* Mn2PtSe6 (space group C2/m): HSE06 calculated electronic band gap of a single layer 0.64 eV